First-principles data

Within r2SCAN+U+rVV10, CuNi$_{2}$O$_{4}$ (P$\bar{1}$) is found to have a cell volume of 70.14 Å³ and a number of atoms in the cell of 7.
Within r2SCAN meta-GGA, BiScTe$_{3}$ (R3m) is found to have a volume of the unit cell (hexagonal axes, 15 atoms) of 497.0 Å³.
Tl3Al13S21 (Cm) was studied in HSE06 hybrid DFT, where its unit cell volume (Z = 4) equals 3496 Å³.
Y$_{3}$MnCo$_{3}$ (C2/m) was studied in r2SCAN meta-GGA, where its unit cell volume equals 549.9 Å³ and its number of atoms in the cell equals 28.
NbAs2 (C2/m) was studied in DFT (PBE), where its conventional cell volume equals 220.1 Å³ and its number of atoms in the cell equals 12.
Within r2SCAN meta-GGA, YCo$_{2}$Ge$_{2}$ (I4/mmm) is found to have a volume of the conventional unit cell of 155.2 Å³ and a number of formula units Z of 2.
Within r2SCANh, monoclinic double perovskite strontium cobalt tungstate is found to have a unit cell volume (Z = 2) of 247.0 Å³ and a volume per atom of 12.35 Å³.
LiTiAl$_{6}$ (Fm$\bar{3}$m) was studied in r2SCAN meta-GGA, where its volume of the unit cell equals 499.2 Å³ and its number of atoms in the cell equals 32.
Within r2SCAN+rVV10, KMgGeP$_{2}$ (C2/m) is found to have a cell volume V (Z = 4) of 471.2 Å³ and a volume per atom of 23.56 Å³.
Within PBE+D3(BJ), NbSeTe (R3m) is found to have a volume of the unit cell (hexagonal axes) of 208.0 Å³ and a number of atoms in the cell of 9.
Within DFT (PBEsol), Hf$_{2}$IrCo$_{2}$ (P4/mbm) is found to have a unit-cell volume of 148.0 Å³ and a number of formula units Z of 2.
Within r2SCAN+rVV10, Be$_{2}$AlSbTe$_{2}$ (P6$_{3}$mc) is found to have a cell volume of 887.4 Å³ and a number of atoms in the cell of 36.
Within rev-vdW-DF2, SnPb$_{2}$Se$_{2}$Te (P3m1) is found to have a cell volume V (Z = 1) of 181.8 Å³.
CaMoB$_{4}$ (P6/mmm) was studied in r2SCAN meta-GGA, where its unit-cell volume (Z = 1) equals 60.12 Å³.
AlNb$_{3}$O$_{6}$ (P6$_{3}$22) was studied in HSE06 hybrid DFT, where its unit cell volume (Z = 2) equals 216.8 Å³.
Within DFT (PBE), PtRuPd$_{2}$Ni$_{2}$Si$_{3}$ (Amm2) is found to have a conventional cell volume of 241.4 Å³ and a number of atoms in the cell of 18.